Simulation summary

Crystal, Symmetry, System, Functional, Remark, Result
NiCo2Ru, "P-6m2, hexagonal", "(11-20) slab, 3.8 Å film", PBEsol+DMFT, -, electronic heat capacity coefficient γ 151.44 mJ/(mol K²)
amorphous Al61Mg17P14Si8 oxide, -, -, r2SCAN+rVV10, a learned potential made the glass, vibrational entropy at 300 K 1.66 k_B per atom; zero-point energy 93.6 meV/atom
VYO3, "C2/c, monoclinic", -, r2SCAN+U, -, vibrational entropy (50 K) 4.5 J/(mol K); vibrational entropy (100 K) 19.5 J/(mol K); vibrational entropy (200 K) 58.0 J/(mol K); vibrational entropy (298 K) 93.0 J/(mol K); vibrational entropy (600 K) 168.5 J/(mol K); vibrational entropy (1000 K) 229.5 J/(mol K)
Mg2IrSi, P63/mmc, -, r²SCAN, -, energy above hull 0.0 meV/atom; cohesive energy 4.45 eV/atom; states at Fermi level 0.18 per eV per atom; unenhanced Sommerfeld coefficient 1.68 mJ/(mol K²); density 6.72 g/cm³; formation energy with spin-orbit coupling -0.631 eV/atom
Ag4SbS5, "I4/m, tetragonal", -, r²SCAN, -, energy above hull 58 meV/atom; cohesive energy 3.00 eV/atom; states at Fermi level 0.46 per eV per atom; unenhanced Sommerfeld coefficient 10.8 mJ/(mol K²); density 6.14 g/cm³; formation energy with spin-orbit coupling -0.115 eV/atom
HoCdMnScO6, P21, -, "PET-OMat, harmonic, on a structure that the potential relaxed and DFT didn't", -, ratio of the lowest phonon gap's upper edge to its lower (1 if there is no gap) by a learned potential 1.06; zero-point energy by a learned potential 60.9 meV per atom; vibrational entropy at 298 K by a learned potential 206 J/(mol K)
Y3Pt4Ge6, P21/m, -, r²SCAN, -, energy above hull 0.0 meV/atom; cohesive energy 5.43 eV/atom; states at Fermi level 0.34 per eV per atom; unenhanced Sommerfeld coefficient 10.4 mJ/(mol K²); density 9.96 g/cm³; formation energy with spin-orbit coupling -0.934 eV/atom
Ir2CaP, "I4_1/amd, tetragonal", -, r²SCAN, -, energy above hull 0.0 meV/atom; cohesive energy 5.81 eV/atom; states at Fermi level 0.20 per eV per atom; unenhanced Sommerfeld coefficient 1.92 mJ/(mol K²); density 10.94 g/cm³; formation energy with spin-orbit coupling -0.851 eV/atom
Ni3PdCo2, "P2/m, monoclinic", -, PBEsol+DMFT, -, electronic heat capacity coefficient γ 152.70 mJ/(mol K²)
GaTa3N, "Cmcm, orthorhombic", -, r²SCAN, -, energy above hull 48 meV/atom; cohesive energy 7.02 eV/atom; states at Fermi level 0.38 per eV per atom; unenhanced Sommerfeld coefficient 4.45 mJ/(mol K²); density 14.59 g/cm³; formation energy with spin-orbit coupling -0.724 eV/atom
AuSnTe, P3m1, -, r2SCAN+rVV10, -, energy above hull 28 meV/atom; cohesive energy 3.43 eV/atom; states at Fermi level 0.37 per eV per atom; unenhanced Sommerfeld coefficient 2.61 mJ/(mol K²); density 9.73 g/cm³; formation energy with spin-orbit coupling -0.163 eV/atom
InAgGeSe4, "I-4, tetragonal", -, r2SCAN+rVV10, -, vibrational entropy (50 K) 49.0 J/(mol K); vibrational entropy (100 K) 116.9 J/(mol K); vibrational entropy (200 K) 215.6 J/(mol K); vibrational entropy (298 K) 280.0 J/(mol K); vibrational entropy (600 K) 399.0 J/(mol K); vibrational entropy (1000 K) 487.2 J/(mol K)
Ni2In3 with 6 of 12 In atoms replaced by Pb, -, -, r²SCAN, it fails the test of stability, volume change on forming from the elements -7.14 %; heat of formation 0.0325 eV/atom; energy above competing phases 0.1660 eV/atom
Au3Cu4Pd4, "Immm, orthorhombic", -, r²SCAN, -, energy above hull 38 meV/atom; cohesive energy 3.94 eV/atom; states at Fermi level 0.28 per eV per atom; unenhanced Sommerfeld coefficient 7.3 mJ/(mol K²); density 13.25 g/cm³; formation energy with spin-orbit coupling -0.105 eV/atom
SnCu3Se3S, "Cm, monoclinic", -, r²SCAN, -, energy above hull 2 meV/atom; cohesive energy 3.55 eV/atom; states at Fermi level 0.48 per eV per atom; unenhanced Sommerfeld coefficient 9.04 mJ/(mol K²); density 5.58 g/cm³; formation energy with spin-orbit coupling -0.363 eV/atom
Al2Mg3Se6, "R-3m, rhombohedral", -, "r2SCAN+rVV10, harmonic", -, ratio of the lowest phonon gap's upper edge to its lower (1 if there is no gap) by r2SCAN 1.17; zero-point energy by r2SCAN 35.7 meV per atom; vibrational entropy at 298 K by r2SCAN 348 J/(mol K)
LaCaNaH6, "P3, trigonal", -, r²SCAN, -, vibrational entropy (50 K) 14.4 J/(mol K); vibrational entropy (100 K) 43.2 J/(mol K); vibrational entropy (200 K) 90.0 J/(mol K); vibrational entropy (298 K) 130.5 J/(mol K); vibrational entropy (600 K) 236.7 J/(mol K); vibrational entropy (1000 K) 336.6 J/(mol K)
IrCoSrGe2, "I-4m2, tetragonal", -, r²SCAN, -, energy above hull 12 meV/atom; cohesive energy 4.81 eV/atom; states at Fermi level 0.28 per eV per atom; unenhanced Sommerfeld coefficient 3.30 mJ/(mol K²); density 8.75 g/cm³; formation energy with spin-orbit coupling -0.522 eV/atom
Mn2Pd6B, P4/mmm, -, r²SCAN, -, energy above hull 66 meV/atom; cohesive energy 4.52 eV/atom; states at Fermi level 0.20 per eV per atom; unenhanced Sommerfeld coefficient 4.23 mJ/(mol K²); density 9.69 g/cm³
Cu2AuCl6, C2/c, -, r2SCAN+U+rVV10, -, energy above hull 68 meV/atom; states at Fermi level 0.61 per eV per atom; unenhanced Sommerfeld coefficient 12.87 mJ/(mol K²); density 4.35 g/cm³; formation energy with spin-orbit coupling -0.556 eV/atom
W2TiTe6, P-6m2, -, PBEsol+DMFT, -, electronic heat capacity coefficient γ 5.481 mJ/(mol K²)
NiMnGe, "P-62m, hexagonal", -, r²SCAN, -, energy above hull 0.0 meV/atom; cohesive energy 4.25 eV/atom; states at Fermi level 0.49 per eV per atom; unenhanced Sommerfeld coefficient 3.45 mJ/(mol K²); density 7.78 g/cm³
CrTaTi4Si4, "P3m1, trigonal", -, PBEsol+DMFT, -, electronic heat capacity coefficient γ 42.84 mJ/(mol K²)
Sn6V6Hf, "P6/mmm, hexagonal", -, r²SCAN, -, energy above hull 0.0 meV/atom; cohesive energy 4.35 eV/atom; states at Fermi level 0.41 per eV per atom; unenhanced Sommerfeld coefficient 12.5 mJ/(mol K²); density 8.41 g/cm³; formation energy with spin-orbit coupling -0.201 eV/atom
ZnMn3N, "P2_1/m, monoclinic", -, r²SCAN, -, energy above hull 29 meV/atom; cohesive energy 3.52 eV/atom; states at Fermi level 0.57 per eV per atom; unenhanced Sommerfeld coefficient 6.70 mJ/(mol K²); density 6.57 g/cm³
Bi4Au3Gd3, "I-43d, cubic", -, r2SCAN+rVV10, -, isochoric heat capacity (50 K) 152 J/(mol K); isochoric heat capacity (100 K) 216 J/(mol K); isochoric heat capacity (200 K) 240 J/(mol K); isochoric heat capacity (298 K) 245 J/(mol K); isochoric heat capacity (600 K) 248 J/(mol K); isochoric heat capacity (1000 K) 249 J/(mol K)
BiBaAs, "C2/m, monoclinic", -, r2SCAN+rVV10, -, energy above hull 87 meV/atom; cohesive energy 3.44 eV/atom; states at Fermi level 0.21 per eV per atom; unenhanced Sommerfeld coefficient 1.50 mJ/(mol K²); density 6.60 g/cm³; formation energy with spin-orbit coupling -0.828 eV/atom
Al9Co3La2, "C2/c, monoclinic", -, r²SCAN, -, energy above hull 70 meV/atom; cohesive energy 4.32 eV/atom; states at Fermi level 0.50 per eV per atom; unenhanced Sommerfeld coefficient 16.5 mJ/(mol K²); density 4.98 g/cm³
LiRbGe, "C2/m, monoclinic", -, r2SCAN+rVV10, -, energy above hull 51 meV/atom; cohesive energy 2.42 eV/atom; states at Fermi level 0.11 per eV per atom; unenhanced Sommerfeld coefficient 0.78 mJ/(mol K²); density 2.59 g/cm³
SnPdRh2, "Fm-3m, cubic", -, r²SCAN, -, energy above hull 89 meV/atom; cohesive energy 4.83 eV/atom; states at Fermi level 1.21 per eV per atom; unenhanced Sommerfeld coefficient 11.44 mJ/(mol K²); density 11.55 g/cm³; formation energy with spin-orbit coupling -0.268 eV/atom
Ga2Ni6Mg3, "Im-3m, cubic", -, r²SCAN, -, energy above hull 52 meV/atom; cohesive energy 3.79 eV/atom; states at Fermi level 0.47 per eV per atom; unenhanced Sommerfeld coefficient 12.2 mJ/(mol K²); density 6.16 g/cm³
Ti3Ir2Zn2, Cmmm, -, r²SCAN, -, energy above hull 96 meV/atom; cohesive energy 5.04 eV/atom; states at Fermi level 0.66 per eV per atom; unenhanced Sommerfeld coefficient 10.85 mJ/(mol K²); density 10.51 g/cm³; formation energy with spin-orbit coupling -0.574 eV/atom